Q: What does r2SCAN meta-GGA give for Fr2LuAgBr6 [Fm-3m]?
A: The mean electron effective mass is 0.28 electron masses.

Q: What does r2SCAN meta-GGA give for Na2SrHfS4 [P2/m]?
A: The mean electron effective mass is 0.66 electron masses.

Q: What does r2SCAN+rVV10 give for Ba2HfZrSe6 [Fm-3m]?
A: The mean electron effective mass is 0.24 electron masses.

Q: What does r2SCAN meta-GGA give for HfZrMo4O16 [C2] (-1% isotropic strain within the (001) plane)?
A: The mean electron effective mass is 1.61 electron masses.

Q: What does OFR2 give for Be3CdZn2Te6 [P3m1]?
A: The mean electron effective mass is 0.34 electron masses.

Q: What does r2SCAN meta-GGA give for Rb2CuRhCl6 [Fm-3m]?
A: The mean electron effective mass is 0.47 electron masses.

Task: estimate the r2SCAN meta-GGA result for Dy2W3O12 [C2/c].
Answer: mean electron effective mass 2.70 electron masses

Task: estimate the r2SCAN+rVV10 result for Ac2SeS2 [P-3m1].
Answer: mean electron effective mass 0.55 electron masses